Calculated properties

formula, symmetry, method, volume of the conventional unit cell (Z = 2) [Å³], volume per atom [Å³]
BaVO2N, Cm, r2SCAN+rVV10, 132.9, 13.29